Computed values

Task: estimate the r2SCAN meta-GGA result for AlBN2 (space group P3m1) (-1.5% uniaxial strain along [1-100]).
Answer: hole mass (harmonic mean over directions) 0.824 m_e

Task: estimate the DFT (PBEsol) result for Bi2RuTiO6 (space group R-3) (remark: doubtful: the gap is so narrow that the bands may be inverted).
Answer: hole mass (harmonic mean over directions) 1.560 m_e

Q: What does DFT (PBEsol) give for Pb2ZnI6 (space group P3m1)?
A: The hole mass (harmonic mean over directions) is 0.690 m_e.

Q: What does DFT (PBEsol) give for O3-NaCoO2 (space group R-3m) (-0.5% biaxial strain in the (0001) plane) (remark: doubtful)?
A: The hole mass (harmonic mean over directions) is 3.528 m_e.

Q: What does DFT (PBE) give for ordered Ga0.25Al0.75N (space group P3m1)?
A: The hole mass (harmonic mean over directions) is 0.688 m_e.

Q: What does RPBE+D3 give for CaZn2P2 (space group P-3m1) (under uniaxial strain of -2% in the [0001] direction)?
A: The hole mass (harmonic mean over directions) is 0.239 m_e, the energy relative to the unstrained cell is 2.567 meV/atom and the uniaxial stress, positive in tension is -2.049 GPa.

Task: estimate the DFT (PBEsol) result for Cd5HgS6 (space group P3m1) (under +2.25% shear between [0001] and [11-20]).
Answer: hole mass (harmonic mean over directions) 0.268 m_e, energy relative to the unstrained cell 0.573 meV/atom and shear stress 0.330 GPa

Task: estimate the DFT (PBE) result for wurtzite aluminium nitride.
Answer: hole mass (harmonic mean over directions) 0.658 m_e